We ran DFT-r2SCAN on FeRh2In (space group Fm-3m) and found that its density of states N(E) averaged over approximately EF ± 0.4 eV is 0.752 states/eV per atom, its spin polarisation of the electronic states near the Fermi level is -59.31 % and its max. atomic spin moment ms is 3.507 μ_B. When tetragonal Ta4Nb4NiPd3 (space group I4mm) (at 6 GPa) is calculated with DFT-HSE06, the density of states N(E) averaged over approximately EF ± 0.4 eV is 0.600 states/eV per atom. We ran N12 on a bromine dopant on a tellurium site (BrTe) (8-fold site) in tetragonal Ni6SbTe2 (space group I4mm) (1 in 8) and found that its density of states N(E) averaged over approximately EF ± 0.4 eV is 0.747 states/eV per atom. When a gallium dopant on an aluminum site (Ga_Al) (10-fold site) in tetragonal ScV4Al8 (space group I4/mmm) (1 in 16) is calculated with DFT (LDA), the density of states N(E) averaged over approximately EF ± 0.4 eV is 0.710 states/eV per atom.